DFT results

Task: estimate the r2SCAN+D3(BJ) result for HfPt2Se3Te3 (space group P31m).
Answer: conventional cell volume 238.8 Å³, number of formula units Z 1 and volume per atom 26.53 Å³

Q: What does DFT (PBE) give for CdMnO2 (space group No. 8)?
A: The volume of the unit cell (Z = 6) is 364.4 Å³ and the volume per atom is 15.18 Å³.

Task: estimate the DFT (PBEsol) result for BeTeO4 (space group No. 82).
Answer: unit cell volume 179.3 Å³ and number of formula units Z 2

Q: What does r2SCAN+rVV10 give for PbTi2O5 (space group Pmmn)?
A: The cell volume V is 205.3 Å³ and the number of formula units Z is 2.

Task: estimate the r2SCAN meta-GGA result for Zr4Mn3Fe3Ni2 (space group No. 12).
Answer: unit cell volume 364.6 Å³, number of atoms in the cell 24 and volume per atom 15.19 Å³

Q: What does r2SCAN meta-GGA give for BaMoO4 (space group No. 12)?
A: The conventional cell volume (48 atoms) is 900.0 Å³.

Task: estimate the MACE-MPA-0 (machine-learned potential) result for Lu2Si2O7 (space group Fd-3m).
Answer: unit cell volume (Z = 8) 870.5 Å³

Q: What does DFT (PBEsol) give for CuAgHgSiSe2Te2 (space group No. 5)?
A: The unit cell volume (Z = 2) is 419.6 Å³.

Task: estimate the DFT-LDA result for SbNi2GaO6 (space group No. 146).
Answer: volume of the conventional unit cell (hexagonal axes, 30 atoms) 299.6 Å³

Task: estimate the DFT (PBEsol) result for WMo2Si6 (space group No. 21).
Answer: unit cell volume (Z = 2) 238.5 Å³

Q: What does r2SCAN meta-GGA give for PbO2 (space group P-1)?
A: The unit-cell volume (Z = 11) is 479.5 Å³.

Q: What does DFT (PBEsol) give for WTi2VO8 (space group No. 21)?
A: The cell volume V is 272.9 Å³ and the number of atoms in the cell is 24.

Task: estimate the DFT (PBEsol) result for cubic TiBr4.
Answer: unit-cell volume 1482 Å³ and number of atoms in the cell 40

Q: What does PET-OMat-S (machine-learned potential) give for InSb-I?
A: The cell volume V (8 atoms) is 292.0 Å³.

Q: What does r2SCAN+rVV10 give for CsTbMnS3 (space group No. 63)?
A: The unit cell volume (Z = 4) is 655.7 Å³ and the volume per atom is 27.32 Å³.

Q: What does DFT (PBEsol) give for Li2CaSe2 (space group No. 164)?
A: The unit cell volume is 103.0 Å³ and the number of atoms in the cell is 5.

Task: estimate the DFT-LDA result for InVNAs (space group No. 156) (remark: doubtful).
Answer: volume of the conventional unit cell (4 atoms) 65.09 Å³ and volume per atom 16.27 Å³

Task: estimate the r2SCAN meta-GGA result for LaIrGe (space group No. 109).
Answer: volume of the conventional unit cell 272.6 Å³ and number of formula units Z 4

Q: What does r2SCAN meta-GGA give for LuNi2 Laves phase?
A: The cell volume V (Z = 8) is 343.4 Å³.

Task: estimate the r2SCAN meta-GGA result for Ag2CdGeTe2Se2 (space group No. 5).
Answer: unit-cell volume 466.7 Å³ and number of formula units Z 2

Q: What does DFT (PBEsol) give for HfTiCu (space group No. 129)?
A: The unit-cell volume (6 atoms) is 98.51 Å³ and the volume per atom is 16.42 Å³.

Q: What does PBE+D3 give for delta-TiH2?
A: The unit-cell volume is 82.68 Å³ and the number of formula units Z is 4.

Task: estimate the PET-OMat-S (machine-learned potential) result for ordered VNi2Al1.5Ga1.5 (space group No. 139).
Answer: volume of the unit cell (24 atoms) 308.3 Å³

Q: What does optB88-vdW give for K2CuAs (space group No. 63)?
A: The conventional cell volume is 438.3 Å³ and the number of atoms in the cell is 16.

Task: estimate the optB88-vdW result for AlB2-type WB2 (space group No. 191).
Answer: cell volume V (3 atoms) 26.83 Å³

Task: estimate the MACE-MPA-0 (machine-learned potential) result for YHfNO2 (space group Pmma).
Answer: volume of the unit cell (Z = 2) 136.8 Å³

Q: What does PET-OMAD-S (machine-learned potential) give for ordered AlP0.25As0.5Sb0.25 (space group No. 160)?
A: The unit cell volume (hexagonal axes, 24 atoms) is 567.5 Å³.

Task: estimate the DFT (PBEsol) result for TiPdHg2 (space group P4/mmm) (remark: not the ground state).
Answer: unit cell volume (4 atoms) 71.69 Å³

Task: estimate the r2SCAN+D4 result for Bi2O2Te (space group No. 139).
Answer: unit cell volume 200.5 Å³ and number of atoms in the cell 10

Task: estimate the PET-MAD-S 1.6 (machine-learned potential) result for K2GeF6 (space group P-3m1).
Answer: unit cell volume 125.3 Å³ and number of atoms in the cell 9

Task: estimate the DFT (PBEsol) result for InAlAs2 (space group No. 31).
Answer: unit cell volume 202.7 Å³, number of formula units Z 2 and volume per atom 25.34 Å³

Q: What does LAK give for HfPdAgSi2 (space group No. 119)?
A: The volume of the conventional unit cell (10 atoms) is 166.6 Å³.